r2SCAN gives Au5 Nb1 Pd6 (Cmmm) an ε2 at 3 eV excluding the intraband (Drude) term of 15 and an ε2 at 5 eV excluding the intraband (Drude) term of 5.6.
r2SCAN predicts that B1 Ca2 Pd6 Zn1 (R3̄m) has an ε2 at 3 eV excluding the intraband (Drude) term of 11 and an ε2 at 5 eV excluding the intraband (Drude) term of 3.9.
r2SCAN gives Ag1 Fe1 Ga2 Rh4 (P4/mmm) an ε2 at 0.5 eV excluding the intraband (Drude) term of 26, an ε2 at 0.75 eV excluding the intraband (Drude) term of 19, an ε2 at 1 eV excluding the intraband (Drude) term of 24, an ε2 at 1.25 eV excluding the intraband (Drude) term of 32, an ε2 at 1.5 eV excluding the intraband (Drude) term of 29 and an ε2 at 2 eV excluding the intraband (Drude) term of 25.
r2SCAN predicts that Mg3 Ni1 (P4₂/mnm) has an ε2 at 3 eV excluding the intraband (Drude) term of 11 and an ε2 at 5 eV excluding the intraband (Drude) term of 2.4.
r2SCAN predicts that Hf1 Sb1 V1 (I4/mmm) has an ε2 at 0.5 eV excluding the intraband (Drude) term of 42, an ε2 at 0.75 eV excluding the intraband (Drude) term of 41, an ε2 at 1 eV excluding the intraband (Drude) term of 30, an ε2 at 1.25 eV excluding the intraband (Drude) term of 26, an ε2 at 1.5 eV excluding the intraband (Drude) term of 21 and an ε2 at 2 eV excluding the intraband (Drude) term of 19.
r2SCAN predicts that BaRh2Zn3 (Cmcm) has an ε2 at 3 eV excluding the intraband (Drude) term of 7.5 and an ε2 at 5 eV excluding the intraband (Drude) term of 4.9.
r2SCAN predicts that Al4 Pd2 Sc1 (Pnma) has an ε2 at 3 eV excluding the intraband (Drude) term of 14 and an ε2 at 5 eV excluding the intraband (Drude) term of 7.3.
r²SCAN+rVV10 gives Bi2 Sb1 Sc4 Se1 (P2/m) an ε2 at 3 eV excluding the intraband (Drude) term of 13 and an ε2 at 5 eV excluding the intraband (Drude) term of 7.8.
r2SCAN predicts that Nb6 Rh1 Ta5 (Cmmm) has an ε2 at 0.5 eV excluding the intraband (Drude) term of 107, an ε2 at 0.75 eV excluding the intraband (Drude) term of 57, an ε2 at 1 eV excluding the intraband (Drude) term of 49, an ε2 at 1.25 eV excluding the intraband (Drude) term of 41, an ε2 at 1.5 eV excluding the intraband (Drude) term of 31 and an ε2 at 2 eV excluding the intraband (Drude) term of 24.
r2SCAN predicts that Ga6 La2 Mn1 (Fm3̄m) has an ε2 at 3 eV excluding the intraband (Drude) term of 13 and an ε2 at 5 eV excluding the intraband (Drude) term of 10.
r2SCAN gives Hf2 In1 Mg1 (P4/mmm) an ε2 at 0.5 eV excluding the intraband (Drude) term of 70, an ε2 at 0.75 eV excluding the intraband (Drude) term of 32, an ε2 at 1 eV excluding the intraband (Drude) term of 23, an ε2 at 1.25 eV excluding the intraband (Drude) term of 15, an ε2 at 1.5 eV excluding the intraband (Drude) term of 18 and an ε2 at 2 eV excluding the intraband (Drude) term of 15.
r2SCAN predicts that In4 Mg1 Pd15 (P4/mmm) has an ε2 at 0.5 eV excluding the intraband (Drude) term of 64, an ε2 at 0.75 eV excluding the intraband (Drude) term of 38, an ε2 at 1 eV excluding the intraband (Drude) term of 25, an ε2 at 1.25 eV excluding the intraband (Drude) term of 20, an ε2 at 1.5 eV excluding the intraband (Drude) term of 26 and an ε2 at 2 eV excluding the intraband (Drude) term of 26.